Computed values

According to r²SCAN, Cu₂Au₂Zn₃ in R3̄m has a formation energy of -0.1 eV per atom.